Within DD-RSH-CAM, fluorine substituting for oxygen (F_{O}) in terbium phosphate in I4_1/amd, no. 141 (remark: 4f levels left out) is found to have a (+1/−1) thermodynamic transition level above the valence band edge of 6.31 eV and a (+1/−1) thermodynamic transition level below the conduction band edge of 3.68 eV.

Y on Ca's site next to interstitial F in CaF2 in Fm-3m was studied in HSE06, where its (+1/0) thermodynamic transition level above the valence band edge equals 1.38 eV and its (+1/0) thermodynamic transition level below the conduction band edge equals 8.07 eV.

A silver interstitial (Ag_{i}) in AgScS2 in P-3m1, no. 164 was studied in r2SCAN with HSE06 band edges, where its (+1/0) thermodynamic transition level above the valence band edge equals 1.92 eV and its (+1/0) thermodynamic transition level below the conduction band edge equals 0.01 eV.

Cl on O's site in CaC2O4 in Pmna (site 4h at 0 0.47 0.18) was studied in r2SCAN with HSE06 band edges, where its (+1/0) thermodynamic transition level above the valence band edge equals 2.57 eV, its (+1/0) thermodynamic transition level below the conduction band edge equals 2.36 eV and its (0/−1) thermodynamic transition level above the valence band edge equals 4.77 eV.

An oxygen vacancy (V_{O}) in Bi7Ta3O18 in P1, no. 1 (position 1a, x/a = 0.32, y/b = 0.47, z/c = 0.93) was studied in DD-RSH-CAM (remark: further charges may be stable), where its (+2/0) thermodynamic transition level above the valence band edge equals 2.95 eV and its (+2/0) thermodynamic transition level below the conduction band edge equals 1.25 eV.

A rhodium vacancy (V_{Rh}) in Sr2RhSbO6 in P2_1/c, no. 14 was studied in r2SCAN with HSE06 band edges (remark: further charges may be stable), where its (−2/−3) thermodynamic transition level above the valence band edge equals 0.74 eV and its (−2/−3) thermodynamic transition level below the conduction band edge equals 1.29 eV.

Cl vacancy in C11H16Cl3N5Pd in P-1 (site 2i at 0.33 0.46 0.28) was studied in DD-RSH-CAM, where its (+1/0) thermodynamic transition level above the valence band edge equals 1.96 eV, its (+1/0) thermodynamic transition level below the conduction band edge equals 3.85 eV, its (0/−1) thermodynamic transition level above the valence band edge equals 4.04 eV and its (0/−1) thermodynamic transition level below the conduction band edge equals 1.78 eV.

Within r2SCAN with HSE06 band edges, a barium vacancy (V_{Ba}) in BaMg3TiN4 in Cm, no. 8 is found to have a (−1/−2) thermodynamic transition level above the valence band edge of 0.91 eV and a (−1/−2) thermodynamic transition level below the conduction band edge of 2.42 eV.

Within r2SCAN with HSE06 band edges, a potassium vacancy (V_{K}) in KNaS in Pnma, no. 62 (remark: further charges may be stable) is found to have a (0/−1) thermodynamic transition level above the valence band edge of 0.93 eV and a (0/−1) thermodynamic transition level below the conduction band edge of 2.68 eV.

Beryllium substituting for silicon (Be_{Si}) in Si3N4 glass (mean across sites) was studied in r²SCAN (remark: the same calculation in HSE06 failed its lab check in oxides; a learned potential made the glass), where its (0/−1) thermodynamic transition level above the valence band edge equals 0.59 eV, its (−1/−2) thermodynamic transition level above the valence band edge equals 0.68 eV and its (0/−2) thermodynamic transition level above the valence band edge equals 0.64 eV.

Within r2SCAN with HSE06 band edges, aluminum substituting for titanium (Al_{Ti}) in TiSn9O20 in C2/m, no. 12 (remark: further charges may be stable) is found to have a (0/−1) thermodynamic transition level above the valence band edge of 0.92 eV and a (0/−1) thermodynamic transition level below the conduction band edge of 2.35 eV.

Within r2SCAN+rVV10 with HSE06 band edges, silicon substituting for aluminum (Si_{Al}) in DyAl3Cl12 in P3_112, no. 151 (direct coordinates 0.03 0.44 0.27, Wyckoff symbol 6c) (remark: further charges may be stable; 4f levels left out) is found to have a (+1/−1) thermodynamic transition level above the valence band edge of 3.88 eV and a (+1/−1) thermodynamic transition level below the conduction band edge of 1.82 eV.

Carbon substituting for nitrogen (C_{N}) in Mg3WN4 in Pmn2_1, no. 31 (Wyckoff position 4b at (0.23, 0.68, 0.6)) was studied in r2SCAN with HSE06 band edges, where its (0/−1) thermodynamic transition level above the valence band edge equals 1.81 eV and its (0/−1) thermodynamic transition level below the conduction band edge equals 3.01 eV.

Within DD-RSH-CAM, an oxygen vacancy (V_{O}) in molybdite (molybdenum trioxide) (direct coordinates 0.23 0.25 0.03, Wyckoff symbol 4c) (remark: further charges may be stable) is found to have a (+2/+1) thermodynamic transition level above the valence band edge of 2.57 eV, a (+2/+1) thermodynamic transition level below the conduction band edge of 2.10 eV, a (+1/0) thermodynamic transition level above the valence band edge of 3.58 eV and a (+1/0) thermodynamic transition level below the conduction band edge of 1.09 eV.

Interstitial Sr in SrB2O4 in Pbcn was studied in r2SCAN with HSE06 band edges (remark: further charges may be stable), where its (+2/+1) thermodynamic transition level above the valence band edge equals 5.08 eV, its (+2/+1) thermodynamic transition level below the conduction band edge equals 1.75 eV, its (+1/0) thermodynamic transition level above the valence band edge equals 5.38 eV and its (+1/0) thermodynamic transition level below the conduction band edge equals 1.45 eV.

N on O's site next to interstitial H in anatase TiO2 in I41/amd was studied in HSE06 (remark: N_O–H_i(+6) may not be converged), where its (+6/0) thermodynamic transition level above the valence band edge equals 2.00 eV and its (+6/0) thermodynamic transition level below the conduction band edge equals 1.65 eV.

Oxygen substituting for fluorine (O_{F}) in strontium aluminum fluoride in P2_1/c, no. 14 (atomic position 4e: 0.37, 0.01, 0.78) was studied in r2SCAN with HSE06 band edges, where its (+1/0) thermodynamic transition level above the valence band edge equals 1.76 eV, its (+1/0) thermodynamic transition level below the conduction band edge equals 8.06 eV, its (0/−1) thermodynamic transition level above the valence band edge equals 4.24 eV and its (0/−1) thermodynamic transition level below the conduction band edge equals 5.58 eV.

Within DD-RSH-CAM, nitrogen substituting for oxygen (N_{O}) in melilite-type Ba2MgGe2O7 (direct coordinates 0 0.5 0.84, Wyckoff symbol 2c) is found to have a (+1/0) thermodynamic transition level above the valence band edge of 2.26 eV, a (+1/0) thermodynamic transition level below the conduction band edge of 5.46 eV, a (0/−1) thermodynamic transition level above the valence band edge of 4.12 eV and a (0/−1) thermodynamic transition level below the conduction band edge of 3.60 eV.

Within DD-RSH-CAM, phosphorus substituting for antimony (P_{Sb}) in orthorhombic antimony selenide (direct coordinates 0.03 0.25 0.17, Wyckoff symbol 4c) (remark: further charges may be stable) is found to have a (+2/0) thermodynamic transition level above the valence band edge of 0.33 eV, a (+2/0) thermodynamic transition level below the conduction band edge of 1.06 eV, a (0/−2) thermodynamic transition level above the valence band edge of 1.35 eV and a (0/−2) thermodynamic transition level below the conduction band edge of 0.04 eV.

Within r2SCAN with HSE06 band edges, niobium substituting for titanium (Nb_{Ti}) in indium titanate in Pnma, no. 62 (remark: further charges may be stable) is found to have a (+1/0) thermodynamic transition level above the valence band edge of 3.68 eV and a (+1/0) thermodynamic transition level below the conduction band edge of 0.01 eV.

Si on Zn's site next to a vacancy of Zn in wurtzite ZnO in P63mc was studied in r²SCAN, where its (+2/+1) thermodynamic transition level above the valence band edge equals -0.46 eV and its (+1/0) thermodynamic transition level above the valence band edge equals -0.02 eV.

Within HSE06, magnesium substituting for aluminum (Mg_{Al}) in hexagonal barium aluminate in P6_3, no. 173 (Wyckoff site 2b, x = 1/3, y = 2/3, z = 0.8) (remark: further charges may be stable) is found to have a (+1/−1) thermodynamic transition level above the valence band edge of 0.93 eV and a (+1/−1) thermodynamic transition level below the conduction band edge of 4.88 eV.

Within HSE06, Al on Zr's site in Fr2ZrW3O12 in C2 is found to have a (+2/+1) thermodynamic transition level above the valence band edge of 1.41 eV, a (+2/+1) thermodynamic transition level below the conduction band edge of 2.98 eV, a (+1/−1) thermodynamic transition level above the valence band edge of 1.45 eV and a (+1/−1) thermodynamic transition level below the conduction band edge of 2.94 eV.

A hydrogen interstitial (H_{i}) in KCu2NbSe4 in Ama2, no. 40 was studied in r2SCAN+rVV10 with HSE06 band edges, where its (+1/−1) thermodynamic transition level above the valence band edge equals 1.18 eV and its (+1/−1) thermodynamic transition level below the conduction band edge equals 1.03 eV.

A cadmium vacancy (V_{Cd}) in Mg2CdSeS2 in Cmc2_1, no. 36 was studied in HSE06, where its (+2/0) thermodynamic transition level above the valence band edge equals 1.18 eV, its (+2/0) thermodynamic transition level below the conduction band edge equals 2.26 eV, its (0/−1) thermodynamic transition level above the valence band edge equals 1.49 eV, its (0/−1) thermodynamic transition level below the conduction band edge equals 1.94 eV, its (−1/−2) thermodynamic transition level above the valence band edge equals 1.63 eV and its (−1/−2) thermodynamic transition level below the conduction band edge equals 1.80 eV.

Tellurium substituting for bismuth (Te_{Bi}) in Ba4Bi2O in I4mm, no. 107 (position 2a, x/a = 0, y/b = 0, z/c = 0.53) was studied in HSE06, where its (+1/0) thermodynamic transition level above the valence band edge equals 1.07 eV and its (+1/0) thermodynamic transition level below the conduction band edge equals 0.00 eV.

Within r2SCAN with HSE06 band edges, fluorine substituting for oxygen (F_{O}) in AgBi3O2(PO4)2 in P1, no. 1 (position 1a, x/a = 0.82, y/b = 0.35, z/c = 0.01) is found to have a (+1/0) thermodynamic transition level above the valence band edge of 2.72 eV and a (+1/0) thermodynamic transition level below the conduction band edge of 1.00 eV.

Within DD-RSH-CAM, an oxygen vacancy (V_{O}) in Bi3TaO7 in P-1, no. 2 (Wyckoff position 2i (0.47, 0.38, 0.69)) (remark: further charges may be stable) is found to have a (+2/0) thermodynamic transition level above the valence band edge of 2.67 eV, a (+2/0) thermodynamic transition level below the conduction band edge of 1.64 eV, a (0/−2) thermodynamic transition level above the valence band edge of 3.21 eV and a (0/−2) thermodynamic transition level below the conduction band edge of 1.09 eV.

Within HSE06, Nb on Hf's site in Sr6CaHf(BO3)6 in R-3 is found to have a (+1/0) thermodynamic transition level above the valence band edge of 3.24 eV, a (+1/0) thermodynamic transition level below the conduction band edge of 3.22 eV, a (0/−1) thermodynamic transition level above the valence band edge of 4.25 eV, a (0/−1) thermodynamic transition level below the conduction band edge of 2.21 eV, a (−1/−2) thermodynamic transition level above the valence band edge of 5.17 eV and a (−1/−2) thermodynamic transition level below the conduction band edge of 1.29 eV.

Within r2SCAN+rVV10 with HSE06 band edges, manganese substituting for gallium (Mn_{Ga}) in gallium antimonide is found to have a (0/−1) thermodynamic transition level above the valence band edge of 0.12 eV and a (0/−1) thermodynamic transition level below the conduction band edge of 0.76 eV.

Within DD-RSH-CAM, a hydrogen interstitial (H_{i}) in silver cobalt oxide in P6_3/mmc, no. 194 is found to have a (+1/0) thermodynamic transition level above the valence band edge of 1.86 eV and a (+1/0) thermodynamic transition level below the conduction band edge of 1.54 eV.

Interstitial O in amorphous La2Si2O7 (mean over sites) was studied in HSE06 (remark: this method failed its lab check; a learned potential made the glass), where its (0/−1) thermodynamic transition level above the valence band edge equals 2.61 eV, its (0/−1) thermodynamic transition level below the conduction band edge equals 3.23 eV, its (−1/−2) thermodynamic transition level above the valence band edge equals 1.68 eV and its (−1/−2) thermodynamic transition level below the conduction band edge equals 4.15 eV.